We ran r2SCAN on Rh₃IrCr₄ (space group No. 139) (remark: doubtful: the cell and its end members may not have kept one structure) and found that its energy of mixing from CrRh and CrIr in the P4/mmm structure is -4.955 meV/atom.